Calculated properties

PET-MAD-S 1.6 (machine-learned potential) gives ZrSe2 (zirconium diselenide) (space group #14) a unit cell volume of 289.6 Å³, a number of formula units Z of 4 and a volume per atom of 24.13 Å³. SCAN predicts that WTaAl2 (space group #65) has a unit cell volume (Z = 2) of 124.7 Å³. r²SCAN0 gives Au2HgSiS2Se2 (space group #42) a unit cell volume of 747.4 Å³ and a number of atoms in the cell of 32. r²SCAN+U predicts that LaCoO3 (space group Pnma) has a volume of the unit cell (Z = 4) of 230.4 Å³. EAM (force field) predicts that CuAl3 (space group P4/mmm) has a volume of the unit cell of 62.20 Å³, a number of atoms in the cell of 4 and a volume per atom of 15.55 Å³. DFT-r2SCAN gives TcAl6 (space group #63) a volume of the unit cell of 444.9 Å³, a number of atoms in the cell of 28 and a volume per atom of 15.89 Å³. DFT-r2SCAN predicts that Ag2SiTe3 (space group Cc) has a volume of the unit cell of 729.4 Å³, a number of atoms in the cell of 24 and a volume per atom of 30.39 Å³. AM05 gives BaCu4As2 (space group #166) a volume of the unit cell (hexagonal axes) of 367.7 Å³, a number of atoms in the cell of 21 and a volume per atom of 17.51 Å³. DFT-PBE predicts that LiScPd2 (space group #225) has a volume of the conventional unit cell (Z = 4) of 257.4 Å³ and a volume per atom of 16.09 Å³. PET-OMat-S (machine-learned potential) predicts that TiNbSi4 (space group Amm2) has a conventional cell volume of 176.7 Å³, a number of formula units Z of 2 and a volume per atom of 14.73 Å³. r²SCAN0 gives Cd5ZnSSe5 (space group #146) a cell volume V (hexagonal axes) of 967.3 Å³ and a number of atoms in the cell of 36. DFT-HSE06 gives W2Ru3Pt (space group #1) a unit cell volume (6 atoms) of 86.72 Å³ and a volume per atom of 14.45 Å³. TPSS predicts that TaSn2 (space group #140) has a conventional cell volume (12 atoms) of 266.3 Å³. DFT (LDA) predicts that As3SbSe3Te3 (space group #6) has a volume of the conventional unit cell of 254.1 Å³ and a number of formula units Z of 1. DFT-PBEsol predicts that Zr2Zn2Al3In (space group #69) has a volume of the unit cell of 551.7 Å³ and a number of atoms in the cell of 32. DFT-PBEsol gives Ti2VSi2Ge (space group #65) a conventional cell volume of 168.5 Å³ and a number of atoms in the cell of 12.